Computed values

We ran r2SCAN on Ni2AlP (P21/c) and found that its average interband ε₂ between 800 and 2500 nm is 26.
We ran r2SCAN on Ca2 Ga2 Zn15 (R-3m, No. 166) and found that its average interband ε₂ between 800 and 2500 nm is 64.
When Rh6 Sb4 Sr1 (P-6m2, No. 187) is calculated with r2SCAN, the average interband ε₂ between 800 and 2500 nm is 26.
We ran r2SCAN on As2 Ba1 Ni1 Rh1 (I-4m2, No. 119) and found that its average interband ε₂ between 800 and 2500 nm is 18.